First-principles data

Cs4PmAc3S8 (space group R-3m) / r2SCAN+rVV10 / distance to the next valence band 0.00 eV
K₃LuAs₂ (space group Ibam) / r2SCAN+rVV10 / distance to the next valence band 0.36 eV
C₃H₈N₄O₂S (space group P2₁/c) / r2SCAN+rVV10 / distance to the next valence band 0.02 eV
C₁₉H₁₅OP (space group P1̄) / r2SCAN+rVV10 / distance to the next valence band 0.04 eV
ordered Ba₀.₅Ca₀.₅F₂ (space group P4/mmm) / r²SCAN / distance to the next valence band 0.04 eV
Ca₃GeTe₄ (space group Pmn2₁) / r2SCAN+rVV10 / distance to the next valence band 0.00 eV
Sr2SiO4 (space group Fddd) / r²SCAN / distance to the next valence band 0.10 eV
FrAg₂CuSe₂ (space group C2/m) / r2SCAN+rVV10 / distance to the next valence band 0.08 eV
Na6W6O19(SeO3)2 (space group C2) / r²SCAN / distance to the next valence band 0.00 eV
ZrP₂S₇ (space group Fddd) / r2SCAN+rVV10 / distance to the next valence band 0.02 eV
Ba₂Sr(AsO₄)₂ (space group R3̄m) / r²SCAN / distance to the next valence band 0.00 eV
CaNb₂O(P₄O₁₃)(P₂O₇) (space group C2/m) / r²SCAN / distance to the next valence band 0.00 eV
Pb2YSbO6 (space group C2/c) / r²SCAN / distance to the next valence band 0.02 eV
potassium neodymium tungstate (space group C2/m) / r²SCAN / distance to the next valence band 0.04 eV
CaTiGeO5 (space group C2/c) / r²SCAN / distance to the next valence band 0.00 eV
ZnAlON (space group Pca21) / r²SCAN / distance to the next valence band 0.01 eV